Formula & Symmetry & Functional & Result \\
\hline
SrN2I2 & C2/m & r²SCAN+rVV10 & m_dh* 4.7 mₑ; effective density of states for holes at T = 300 K 2.6e+20 cm^-3; energy separation between the two highest valence bands 0.01 eV \\
Ni(AsF6)2 & P-1 & r²SCAN+U+rVV10 & m_dh* 15 mₑ; effective density of states for holes at T = 300 K 1.4e+21 cm^-3; valence-band separation E_v1 − E_v2 within the VBM spin channel 0.04 eV \\